Simulation summary

We ran r2SCAN meta-GGA on the point defect Ni_{Y}^× in C15b Ni4YMg (supercell size: 24 atoms, reference: pure elements) and found that its defect formation energy is 2.69 eV.
We ran DFT (PBEsol) on a neutral H interstitial in Sr2Rh3CuGa4 (P-4m2) (30-atom cell, from the pure elements) and found that its defect formation energy is -0.03 eV.
When a neutral Mn interstitial in stannite-type CuMn2InSe4 (I-42m) (32-atom cell, from the pure elements) is calculated with r2SCAN meta-GGA, the defect formation energy is 1.29 eV.
We ran rev-vdW-DF2 on a neutral Cu interstitial in TaW3S7Se (Pm) (24-atom cell, from the pure elements) (remark: doubtful: it includes the strain energy of another functional's geometry) and found that its defect formation energy is 0.08 eV.
When a neutral Zn vacancy in YRhZn4 (F-43m) (24-atom cell, from the pure elements) is calculated with revTPSS (remark: doubtful: it includes the strain energy of another functional's geometry), the defect formation energy is 1.84 eV.
We ran r2SCAN meta-GGA on the point defect V_{Fe}^× in Al3Fe4Mo (P4/mmm, tetragonal) (in the iron-rich limit) and found that its defect formation energy is 0.90 eV.
When a neutral Al vacancy in Hf2Ga2Al (P4/mbm) (40-atom cell, from the pure elements) is calculated with TM (remark: doubtful: it includes the strain energy of another functional's geometry), the defect formation energy is 2.26 eV.
When the point defect V_{Ni}^× in triclinic perovskite NiBiO3 (in the nickel-rich limit) is calculated with r²SCAN+U, the defect formation energy is 3.38 eV.